formula & space group & case & theory & result \\
\hline
AgAlSe$_{2}$O$_{8}$ & C2/m & 6 GPa & hybrid DFT (HSE06) & largest Ag–ligand distance in the first coordination shell 2.484 Å; ΔV/V -13.58 % \\
AuAg$_{2}$ & C2/m & biaxial ε$_{∥}$ = -2.25%, (001) plane & DFT (r2SCAN) & largest Ag–ligand distance in the first coordination shell 2.961 Å; lattice strain perpendicular to the (001) planes 2.792 % \\